Within r2SCAN+U, PdCrF6 (P-1) (at 600 K) is found to have a κph of 4.7 W m-1 K-1, a lattice thermal conductivity κl in the absence of isotopic disorder of 4.7 W m-1 K-1, a lattice thermal conductivity κL for 100 nm grains of 4.0 W m-1 K-1, a thermal diffusivity due to phonons of 1.4 mm²/s, a CV of 3.28 MJ/(m³ K) and a mode-heat-capacity-weighted average anharmonic linewidth as a percentage of frequency of 5.3.